Calculated properties

Calculations on O5 Si1 V2 (I4_1/amd, #141) with MACE-MPA-0 (machine-learned potential) yield a unit cell volume (32 atoms) of 371.9 Å³.